First-principles data

Compound & Symmetry & Theory & Result \\
\hline
Mn3SiS2F6 & C2 & r²SCAN+U & bulk modulus 64 GPa \\
Hf3Ru4N7 & C2/m & r²SCAN & density 11.60 g/cm³; mean distance to the nearest neighbour 2.106 Å; lattice constant a 10.11 Å; lattice constant b 3.241 Å; lattice constant c 9.214 Å; β of the conventional cell 100.1 ° \\
YRhBN & P4/nmm & r²SCAN & electrons per atom (filled shells, Y 4d) 1.6; band centre from the Fermi level (filled shells, Y 4d) -3.83 eV; electrons per atom (filled shells, Rh 4d) 8.2; band centre from the Fermi level (filled shells, Rh 4d) -3.14 eV; electrons per atom (filled shells, B 2p) 2.1; band centre from the Fermi level (filled shells, B 2p) -4.73 eV \\
ZnGa7Al8Sb16 & P1 & HSEsol & calculated band gap 0.0 eV \\